First-principles data

[r²SCAN] SrRhAsF in P4/nmm, No. 129: magnetic moment per atom = 0.09 μ_B/atom